DFT results

compound, symmetry, functional, result
Ag1 Au4 Cu1, Cmmm, DFT (r2SCAN), ε2 at 0.5 eV excluding the intraband (Drude) term 38; ε2 at 0.75 eV excluding the intraband (Drude) term 38; ε2 at 1 eV excluding the intraband (Drude) term 12; ε2 at 1.25 eV excluding the intraband (Drude) term 5.8; ε2 at 1.5 eV excluding the intraband (Drude) term 3.4; ε2 at 2 eV excluding the intraband (Drude) term 5.2
Ag1 Se4 Sn2, I-4, r2SCAN+rVV10, ε2 at 3 eV excluding the intraband (Drude) term 5.3; ε2 at 5 eV excluding the intraband (Drude) term 9.6
Ca3 Cu4 Si4, Immm, DFT (r2SCAN), ε2 at 3 eV excluding the intraband (Drude) term 13; ε2 at 5 eV excluding the intraband (Drude) term 6.8
Co2 I1 Pr2, P63/mmc, r2SCAN+rVV10, ε2 at 3 eV excluding the intraband (Drude) term 11; ε2 at 5 eV excluding the intraband (Drude) term 6.4
La2SnSi2, P4/mbm, DFT (r2SCAN), ε2 at 3 eV excluding the intraband (Drude) term 14; ε2 at 5 eV excluding the intraband (Drude) term 8.3
Ca1 S4 Sc1 Y2, P2/m, DFT (r2SCAN), ε2 at 3 eV excluding the intraband (Drude) term 0.67; ε2 at 5 eV excluding the intraband (Drude) term 4.2
spinel CuCo2Se4, Fd-3m, DFT (r2SCAN), ε2 at 3 eV excluding the intraband (Drude) term 11; ε2 at 5 eV excluding the intraband (Drude) term 4.2
Cl3 Zr1, P63/mcm, r2SCAN+rVV10, ε2 at 3 eV excluding the intraband (Drude) term 0.13; ε2 at 5 eV excluding the intraband (Drude) term 6.3